Computed values

When cubic As3 B4 N1 (P-43m) is calculated with r2SCAN, the unit cell volume is 92.28 Å³ and the number of atoms in the cell is 8. We ran PBEsol on orthorhombic Al2 Ga1 In1 P4 (Pmm2) and found that its unit cell volume (8 atoms) is 171.8 Å³. We ran LDA on hexagonal B2 Rh3 Sc1 (P6/mmm) and found that its unit cell volume is 72.88 Å³ and its number of formula units Z is 1. We ran PBEsol on hexagonal close-packed Rh and found that its unit cell volume is 27.08 Å³, its number of atoms in the cell is 2 and its volume per atom is 13.54 Å³. We ran PBEsol on hexagonal Br1 Ni2 P1 (P-6m2) and found that its unit cell volume (4 atoms) is 58.93 Å³. When MgHgSn2As4 (I-4) is calculated with HSEsol, the unit cell volume is 435.9 Å³ and the number of atoms in the cell is 16. When monoclinic Ag1 Cu1 F6 In1 (C2/c) is calculated with r2SCAN, the unit cell volume is 528.1 Å³ and the number of formula units Z is 4. We ran PBEsol on tetragonal Al1 Ga1 Sr1 Te4 (P4/nbm) and found that its unit cell volume (14 atoms) is 443.6 Å³ and its volume per atom is 31.69 Å³. We ran r2SCAN on orthorhombic Ir2 Mg2 Ni1 Si1 (Cmcm) and found that its unit cell volume (Z = 4) is 347.8 Å³. We ran r2SCAN on cubic H1 Mg1 Pd3 (Pm-3m) and found that its unit cell volume is 63.50 Å³ and its number of atoms in the cell is 5. When rhombohedral B1 Br2 Mg1 O3 Tl1 Zn1 (R3) is calculated with PBEsol, the unit cell volume (hexagonal axes) is 614.5 Å³ and the number of atoms in the cell is 27. When CdSiSb2 (I-42d) is calculated with HSE06, the unit cell volume is 483.9 Å³ and the number of formula units Z is 4.